First-principles data

With OFR2, we obtain for Hf₄C₂AsTe (space group P6̄m2, #187) a D(E) averaged from about 0.4 eV below to about 0.4 eV above E_F of 0.315 states/eV per atom.
Calculations on Rb₂PaS₃ (space group C2/m, #12) with r2SCAN+rVV10 yield an enthalpy of formation of -1.77 eV atom⁻¹.
With HSE, we obtain for O incorporated on the F sublattice (OF) in Na₅Hf₂F₁₃ (space group C2/m, #12) (site 2d at 0 0.5 0.5) a transition level ε(+/0) measured from the VBM of 1.72 eV, a transition level ε(+/0) measured down from the CBM of 7.30 eV, a transition level ε(0/-) measured from the VBM of 3.91 eV and a transition level ε(0/-) measured down from the CBM of 5.11 eV.
With r2SCAN+rVV10 with HSE06 band edges, we obtain for Ta₂O₅(100) with a hexagonal MoS₂(0001) overlayer a valence band offset of MoS₂ with respect to Ta₂O₅ of 2.96 eV and a conduction band offset of MoS₂ with respect to Ta₂O₅ of -0.279 eV.